crystal	space group	functional	unit-cell volume (36 atoms) [Å³]
ScTi5N3	C2/m, No. 12	PBEsol	461.5